Calculated properties

## Sr2YCu2NiO7 (Ima2, #46)
r2SCAN+U results
shear modulus μ: 62.1 GPa
Young's modulus of elasticity: 161 GPa
Poisson ratio (ν): 0.29
theoretical density: 5.61 g/cc
bulk modulus (K): 128 GPa
Ranganathan–Ostoja-Starzewski anisotropy index: 0.24